First-principles data

When ZrRhIrCu (Pmmm) is calculated with DFT (r2SCAN), the reflectivity (450 nm) is 61 %, the reflectivity (550 nm) is 59 %, the reflectivity (633 nm) is 58 % and the reflectivity (650 nm) is 58 %.

We ran DFT (r2SCAN) on MoFeB2 (Amm2) and found that its reflectivity (450 nm) is 48 %, its reflectivity (550 nm) is 54 %, its reflectivity (633 nm) is 56 % and its reflectivity (650 nm) is 56 %.

We ran DFT (r2SCAN) on Sc4Se2S (Cmmm) and found that its reflectivity (450 nm) is 40 %, its reflectivity (550 nm) is 52 %, its reflectivity (633 nm) is 60 % and its reflectivity (650 nm) is 59 %.

We ran DFT (r2SCAN) on YAuGa (Imm2) and found that its reflectivity (450 nm) is 42 %, its reflectivity (550 nm) is 48 %, its reflectivity (633 nm) is 51 % and its reflectivity (650 nm) is 52 %.

When HfWB2 (Amm2) is calculated with DFT (r2SCAN), the reflectivity (450 nm) is 46 %, the reflectivity (550 nm) is 54 %, the reflectivity (633 nm) is 58 % and the reflectivity (650 nm) is 59 %.

When RhZn2Ge2 (C2/m) is calculated with DFT (r2SCAN), the reflectivity (450 nm) is 57 %, the reflectivity (550 nm) is 60 %, the reflectivity (633 nm) is 62 % and the reflectivity (650 nm) is 62 %.

When KAu4Sn2 (I-4c2) is calculated with DFT (r2SCAN), the reflectivity (450 nm) is 55 %, the reflectivity (550 nm) is 49 %, the reflectivity (633 nm) is 51 % and the reflectivity (650 nm) is 50 %.

When ScHf2Pd4Si4 (Immm) is calculated with DFT (r2SCAN), the reflectivity (450 nm) is 51 %, the reflectivity (550 nm) is 48 %, the reflectivity (633 nm) is 48 % and the reflectivity (650 nm) is 49 %.